DFT results

- magnesium tetraboride (Pnma, #62): r2SCAN+rVV10 volume of the unit cell 177.2 Å³, number of formula units Z 4
- YRhPtAu (Pmmm, #47): MS-B86bl volume of the unit cell 68.98 Å³, number of atoms in the cell 4, volume per atom 17.25 Å³
- Pb$_{2}$STe (R$\bar{3}$m, #166): DFT-PBEsol volume of the unit cell (hexagonal axes) 351.6 Å³, number of atoms in the cell 12
- Li2SrNb2O7 (I4/mmm): DFT-r2SCAN volume of the unit cell 282.2 Å³, number of atoms in the cell 24
- CuSn (Cmcm, #63): DFT-r2SCAN volume of the unit cell 145.7 Å³, number of atoms in the cell 8
- Ti$_{4}$GaC$_{2}$P (P$\bar{6}$m2, #187): OFR2 volume of the unit cell (8 atoms) 104.0 Å³
- CaZrO$_{2}$ (P6$_{3}$/mmc, #194): DFT-PBE volume of the unit cell 102.0 Å³, number of formula units Z 2
- hexagonal FeInO$_{3}$: DFT-PBE volume of the unit cell (10 atoms) 120.6 Å³